With r²SCAN, we obtain for LiB (space group P63/mmc, no. 194) a quadrupole coupling size (B) of 2.54 MHz and a highest NQR line (B) of 1.27 MHz.
Calculations on SnRhAgS3 (space group Cmcm, no. 63) with r²SCAN yield an interband ε2 (3 eV) of 9.4 and an interband ε2 (5 eV) of 7.6.
Calculations on NiAl(110) grown on NiFe2O4(100) [spinel (110)] with r²SCAN+rVV10 yield a shortest distance across of 1.77 Å and an interface dipole of -0.40 eV.
Calculations on Ba3MgNb2O9(0001) grown on Ba5Nb4O15(0001) with r²SCAN+rVV10 yield a work of separation of 1.79 J/m², a shortest distance across of 2.20 Å and an interface dipole of 0.131 eV.